formula; symmetry; functional; remark; result
Sr2BiBr; R-3m; r²SCAN; -; cell volume (hexagonal axes, Z = 3) 456.1 Å³
Pt3AuBi2Sn2; P3m1; GGA-PBE; -; cell volume (8 atoms) 184.5 Å³
AcAgOSe; P4/nmm; TM; -; "cell volume (8 atoms) 165.0 Å³; volume per atom 20.63 Å³"
CuAgZnSiTe4; I-4; r²SCAN; -; cell volume (Z = 2) 451.4 Å³
LaHf3; Cmmm; HSE; -; "cell volume 202.2 Å³; number of formula units Z 2"
CaSn2S3; P-3m1; DFT-LDA; -; cell volume (Z = 1) 138.1 Å³
ZrTi3O8; C222; PET-OMat-S+D3(BJ) (machine-learned potential); -; "cell volume 293.3 Å³; number of formula units Z 2"
LiYO2; R-3m; HSE; -; "cell volume (hexagonal axes) 145.8 Å³; number of atoms in the cell 12"
Ge2BiSbTe5; Cm; GGA-PBEsol; doubtful: the k-mesh, or the interpolation on it, may be too coarse; cell volume (Z = 2) 556.5 Å³
K3TaNb2O9; P4/mmm; SevenNet-0 (machine-learned potential); -; cell volume (Z = 1) 199.1 Å³
SnSi4; R-3m; GFN1-xTB (tight binding); -; "cell volume (hexagonal axes, 30 atoms) 710.7 Å³; volume per atom 23.69 Å³"
Sr2Ir(OH)8; P2_1/c; r²SCAN; -; "cell volume 361.0 Å³; number of formula units Z 2; volume per atom 9.500 Å³"
YLuCl2Br4; C2; r2SCAN+D3(BJ); -; cell volume (Z = 2) 525.0 Å³
Zr2Ti2Nb5Pb; P4/mmm; r²SCAN; -; "cell volume 193.9 Å³; number of formula units Z 1"
LaRuGeSi2; I4mm; r²SCAN; -; cell volume (10 atoms) 187.1 Å³
PrOs2B2; Fddd; r²SCAN; -; "cell volume (Z = 8) 608.0 Å³; volume per atom 15.20 Å³"
BaTi2O5; C2; r²SCAN; -; cell volume (48 atoms) 612.5 Å³
AuO; P21/c; r2SCAN+rVV10; -; "cell volume 116.0 Å³; number of formula units Z 4"
Nb2Ge; P4/nmm; r²SCAN; -; "cell volume 103.2 Å³; number of formula units Z 2"
GeSiCSn; Cc; SG4; -; cell volume (16 atoms) 280.7 Å³
ThC; P63/mmc; GGA-PBEsol; -; cell volume (12 atoms) 221.0 Å³
BaHfSe2S; Pnma; r2SCAN+rVV10; -; "cell volume 527.2 Å³; number of formula units Z 4; volume per atom 26.36 Å³"
Nb2SeSBr2; Imm2; r²SCAN; -; "cell volume (Z = 4) 564.0 Å³; volume per atom 23.50 Å³"
ZrAu2Zn; Fm-3m; HSE; -; "cell volume (16 atoms) 285.7 Å³; volume per atom 17.85 Å³"